Computed values

formula & symmetry & functional & total spin moment [μB/formula unit] \\
\hline
CoP & Pnma & DFT (PBEsol) & 0.00 \\
Fe3Al2Si4 & Cmcm & r2SCAN-L & 0.00 \\